ZnSnAs2 (No. 122), on the lattice of ZnSnSb2; PET-MAD-S 1.6 (machine-learned potential) (remark: without LO-TO splitting); highest optical phonon frequency at Γ: 179 cm^-1